DFT results

r²SCAN run on SnTiY [No. 129] finished: C_abs/V of a small sphere in water (400–700 nm) = 17 μm²/μm³, C_abs/V of a small sphere in water (700–1350 nm) = 5.2 μm²/μm³
HSE run on SrAg2SnSeS3 [P1] finished: computed Eg (direct) = 1.61 eV, computed energy gap including spin-orbit interaction = 0.94 eV, computed spin-orbit-corrected direct band-gap energy = 1.61 eV
r2SCAN+rVV10 run on I4/mmm SrGa4(112) on Fm-3m YP(100) finished: ideal work of separation = 0.98 J m-2, shortest film–substrate distance = 2.49 Å, contact potential difference Φ(film) − Φ(substrate) = -0.18 eV
r2SCAN+rVV10 with HSE06 band edges run on delta-GaSe [No. 186], N atom occupying a Se lattice site, Wyckoff position 2b at (1/3, 2/3, 0.61), growth conditions that minimize the defect formation energy finished: formation energy with the Fermi level at midgap = 1.51 eV
r²SCAN run on AgF5Sn [No. 15] finished: number of electrons in occupied 4d states per Ag atom = 9.9, VBM-referenced center of mass of the occupied Ag 4d partial DOS = -0.63 eV, number of electrons in occupied 5s states per Sn atom = 0.5, VBM-referenced center of mass of the occupied Sn 5s partial DOS = -8.27 eV, number of electrons in occupied 5p states per Sn atom = 0.6, VBM-referenced center of mass of the occupied Sn 5p partial DOS = -5.79 eV
r²SCAN run on AlLu2Si2 [No. 71] finished: CIELAB lightness L* = 76, a* (CIELAB colour) = 1, b* coordinate in CIELAB colour space = 0.00, C* = 1
HSE run on NbO6ScSr2 [No. 12] finished: computed Eg = 4.51 eV
r²SCAN run on KBaB5O9 [P21/c] finished: main component Vzz of the EFG tensor at K = 2.35 ×10²¹ V/m², ηQ(K) = 0.76, modulus of the potassium nuclear quadrupole coupling e²Qq/h = 3.42 MHz, highest pure quadrupole resonance frequency of potassium = 1.87 MHz, main component Vzz of the EFG tensor at Ba = -12.1 ×10²¹ V/m², ηQ(Ba) = 0.85
r2SCAN+rVV10 run on a-Se-Si (43 at.% Si, balance Se) (remark: a learned potential made the glass; this method failed its lab check; its conductivities tend to be low) finished: κAF(600 K) = 0.188 W/(m K)
HSE run on LaAlP2O6 [R-3m], at 10 GPa finished: computed Eg = 4.33 eV
r²SCAN run on Cu2GaInNi2Ti2 [No. 115] finished: C_abs/V of a small sphere in water (400–700 nm) = 11 μm²/μm³, C_abs/V of a small sphere in water (700–1350 nm) = 5.9 μm²/μm³
HSE06+BSE run on CdF6Rb2Zn [No. 225] finished: EB of the lowest-lying direct exciton = 0.944 eV, refractive index n at 589 nm with electron-hole interaction = 1.591
r²SCAN run on Ho5Au2Bi [I4/mcm] finished: formation energy from the elements = -0.82 eV/atom
r²SCAN run on FeIr [No. 221] finished: crystal density = 15.43 g/cc, decomposition energy ΔEd (compound minus competing phases) = -58 meV per atom, cohesive energy per atom = 6.08 eV/atom, electronic DOS g(EF) = 0.24 per eV per atom
r²SCAN run on BCoW [No. 62] finished: elastic stiffness C11 = 604 GPa, elastic stiffness C12 = 271 GPa, elastic stiffness C13 = 188 GPa, elastic stiffness C22 = 557 GPa, elastic stiffness C23 = 240 GPa, elastic stiffness C33 = 654 GPa
r²SCAN run on Ca4P4Si [No. 218] finished: formation energy from the elements = -1.23 eV/atom
r²SCAN run on Hf2RhV2 [No. 139] finished: PDOS(EF) of hafnium 5d orbitals per eV per atom of Hf = 0.58, PDOS(EF) of vanadium 3d orbitals per eV per atom of V = 0.90, PDOS(EF) of rhodium 4d orbitals per eV per atom of Rh = 0.42
GGA-PBEsol run on Al3MoTi2, film with its surfaces parallel to the (100) planes, thickness ≈ 8 Å, indices referred to the ordered cell, Ge substituted for the outermost Al finished: mean nearest-neighbour (NN) spacing = 2.630 Å, thickness between the outermost atoms = 6.174 Å, minimum distance d_min from a substitution site to any atom in the rest of the slab = 2.674 Å
r²SCAN run on Nb4S8V [No. 194] finished: one-dimensional rms displacement of Nb atoms at 298 K = 0.061 Å, one-dimensional rms displacement of V atoms at 298 K = 0.068 Å, one-dimensional rms displacement of S atoms at 298 K = 0.070 Å
r2SCAN+rVV10 run on AuFrTe3Th [No. 63] finished: main component Vzz of the EFG tensor at Fr = 9.74 ×10²¹ V/m², ηQ(Fr) = 0.52, main component Vzz of the EFG tensor at Th = 8.49 ×10²¹ V/m², ηQ(Th) = 0.46, modulus of the thorium nuclear quadrupole coupling e²Qq/h = 638 MHz, highest pure quadrupole resonance frequency of thorium = 184 MHz
r2SCAN+D3(BJ) run on Ca2GaSn [No. 38] finished: density of states within about 0.2 eV of the Fermi energy = 0.287 states/eV per atom, Fermi velocity averaged over the Fermi surface = 4.794 10⁵ m/s
r²SCAN run on Y2CoGa8 [P4/mmm], (001) surface, ending in 2 Ga over YGa and, on the other side, ending in YGa over 2 Ga finished: average surface energy = 0.81 J m-2, mean tensile surface stress averaged over in-plane directions = 1.8 N/m
GGA-PBEsol run on CaMgAl [Imma] finished: ρ(300 K) = 14.6 μΩ·cm
r2SCAN+rVV10 run on HPRb [No. 1] finished: E_hull = 23 meV per atom, cohesive energy per atom = 2.64 eV/atom, crystal density = 2.34 g/cc